Tl2BaSb (#99), 121Sb Mössbauer spectrum | r2SCAN+rVV10 | isomer shift (IS) at the Sb site relative to InSb -0.09 mm/s | Sb quadrupole coupling constant -3.00 mm/s | electric field gradient V_zz at Sb 6.85 ×10²¹ V/m² | EFG asymmetry (Sb) 0.00
Hf2RuPdSb2 (I-42d), 121Sb Mössbauer spectrum | r2SCAN | isomer shift (IS) at the Sb site relative to InSb 2.62 mm/s | Sb quadrupole coupling constant 2.71 mm/s | electric field gradient V_zz at Sb -6.19 ×10²¹ V/m² | EFG asymmetry (Sb) 0.83
CuSbTe (#62), 121Sb Mössbauer spectrum | r2SCAN+rVV10 | isomer shift (IS) at the Sb site relative to InSb -1.79 mm/s | Sb quadrupole coupling constant 9.15 mm/s | electric field gradient V_zz at Sb -20.9 ×10²¹ V/m² | EFG asymmetry (Sb) 0.43
NpSb (Fm-3m), 121Sb Mössbauer spectrum | r2SCAN+rVV10 | isomer shift (IS) at the Sb site relative to InSb 1.29 mm/s
Ba2Sb (#63), 121Sb Mössbauer spectrum | r2SCAN+rVV10 | isomer shift (IS) at the Sb site relative to InSb 0.95 mm/s
SbKrF7 (P21/c), 121Sb Mössbauer spectrum | r2SCAN+rVV10 | isomer shift (IS) at the Sb site relative to InSb 9.73 mm/s | Sb quadrupole coupling constant -4.53 mm/s | electric field gradient V_zz at Sb 10.3 ×10²¹ V/m² | EFG asymmetry (Sb) 0.11
LaSbTe (#62), 121Sb Mössbauer spectrum | r2SCAN+rVV10 | isomer shift (IS) at the Sb site relative to InSb -1.14 mm/s | Sb quadrupole coupling constant 20.35 mm/s | electric field gradient V_zz at Sb -46.4 ×10²¹ V/m²
NiZrSb (#62), 121Sb Mössbauer spectrum | r2SCAN | isomer shift (IS) at the Sb site relative to InSb 2.93 mm/s | Sb quadrupole coupling constant -4.06 mm/s | electric field gradient V_zz at Sb 9.26 ×10²¹ V/m² | EFG asymmetry (Sb) 0.13
AuCa2Sb (#123), 121Sb Mössbauer spectrum | r2SCAN+rVV10 | isomer shift (IS) at the Sb site relative to InSb 0.34 mm/s | Sb quadrupole coupling constant -2.69 mm/s | electric field gradient V_zz at Sb 6.14 ×10²¹ V/m² | EFG asymmetry (Sb) 0.00
Li8Sb2Te (Immm), 121Sb Mössbauer spectrum | r2SCAN | isomer shift (IS) at the Sb site relative to InSb 2.03 mm/s | Sb quadrupole coupling constant 1.85 mm/s | electric field gradient V_zz at Sb -4.22 ×10²¹ V/m² | EFG asymmetry (Sb) 0.79
Ni2RhSb (P4/mmm), 121Sb Mössbauer spectrum | r2SCAN | isomer shift (IS) at the Sb site relative to InSb 2.62 mm/s | Sb quadrupole coupling constant -1.75 mm/s | electric field gradient V_zz at Sb 3.99 ×10²¹ V/m² | EFG asymmetry (Sb) 0.00
Mn2RaSb2 (#139), 121Sb Mössbauer spectrum | r2SCAN+rVV10 | isomer shift (IS) at the Sb site relative to InSb 1.25 mm/s | Sb quadrupole coupling constant 0.37 mm/s | electric field gradient V_zz at Sb -0.84 ×10²¹ V/m² | EFG asymmetry (Sb) 0.00
CuSrSb (#194), 121Sb Mössbauer spectrum | r2SCAN+rVV10 | isomer shift (IS) at the Sb site relative to InSb 2.00 mm/s | Sb quadrupole coupling constant 2.69 mm/s | electric field gradient V_zz at Sb -6.13 ×10²¹ V/m² | EFG asymmetry (Sb) 0.00
Rh6SrGeSb3 (#187), 121Sb Mössbauer spectrum | r2SCAN | isomer shift (IS) at the Sb site relative to InSb 1.68 mm/s | Sb quadrupole coupling constant -5.01 mm/s | electric field gradient V_zz at Sb 11.4 ×10²¹ V/m² | EFG asymmetry (Sb) 0.74
MnBa3Sb2O9 (#164), 121Sb Mössbauer spectrum | r2SCAN | isomer shift (IS) at the Sb site relative to InSb 6.92 mm/s | Sb quadrupole coupling constant -2.20 mm/s | electric field gradient V_zz at Sb 5.02 ×10²¹ V/m² | EFG asymmetry (Sb) 0.02
Ni2EuSb2 (#139), 121Sb Mössbauer spectrum | r2SCAN | isomer shift (IS) at the Sb site relative to InSb 1.46 mm/s | Sb quadrupole coupling constant -9.45 mm/s | electric field gradient V_zz at Sb 21.6 ×10²¹ V/m² | EFG asymmetry (Sb) 0.00
Sn2Ni8Sb (#71), 121Sb Mössbauer spectrum | r2SCAN | isomer shift (IS) at the Sb site relative to InSb 3.52 mm/s | Sb quadrupole coupling constant 2.57 mm/s | electric field gradient V_zz at Sb -5.87 ×10²¹ V/m² | EFG asymmetry (Sb) 0.35